Within DFT (r2SCAN), CaNiPd (Imma, No. 74) is found to have a N(E) within ~0.2 eV of E_F of 0.697 states/eV per atom, a ħω_p (directional average) of 3.291 eV and a directionally averaged resistivity–mean free path product of 14.34 10⁻¹⁶ Ω m².

Within DFT (PBEsol), TiTa7 (P4/mmm, No. 123) is found to have a N(E) within ~0.2 eV of E_F of 1.522 states/eV per atom.

Within rVV10, Al4AsS3 (I4/mmm, No. 139) (+1.2% uniaxial strain along [001]) is found to have a N(E) within ~0.2 eV of E_F of 0.332 states/eV per atom.

BaAg2As2 (I4/mmm, No. 139) was studied in PBEsol+D3(BJ), where its N(E) within ~0.2 eV of E_F equals 0.420 states/eV per atom.

Pd2GeSi (Fm-3m, No. 225) was studied in DFT (r2SCAN), where its N(E) within ~0.2 eV of E_F equals 0.379 states/eV per atom and its mean magnitude of the group velocity on the Fermi surface equals 8.680 10⁵ m/s.

Zr2Ru (P-3m1) (on the lattice of Ta2Ru) was studied in AM05, where its N(E) within ~0.2 eV of E_F equals 1.071 states/eV per atom.

NiCu2 (P-3m1, No. 164) was studied in DFT-LDA, where its N(E) within ~0.2 eV of E_F equals 0.559 states/eV per atom and its mean magnitude of the group velocity on the Fermi surface equals 4.981 10⁵ m/s.

Ge3Si2C (Cm) (-2% biaxial strain in the (001) plane) was studied in DFT (r2SCAN), where its N(E) within ~0.2 eV of E_F equals 0.079 states/eV per atom, its E_strained − E_unstrained equals 10.34 meV/atom and its average in-plane stress (σ_xx + σ_yy)/2 (tensile > 0) equals -4.665 GPa.

W3Mo4 (I4/mmm, No. 139) was studied in DFT-LDA (remark: doubtful), where its N(E) within ~0.2 eV of E_F equals 0.522 states/eV per atom.

A (001) slab of CoNi2 (I4_1/amd, No. 141) (5.2 Å film) was studied in BEEF-vdW, where its N(E) within ~0.2 eV of E_F equals 1.471 states/eV per atom and its maximum atom-resolved spin moment equals 1.951 μB.

Within DFT (r2SCAN), Sr2LaSi6 (P6/mmm) (remark: doubtful) is found to have a N(E) within ~0.2 eV of E_F of 0.574 states/eV per atom.

TaNi5 (Cmmm, No. 65) was studied in HISS, where its N(E) within ~0.2 eV of E_F equals 0.389 states/eV per atom.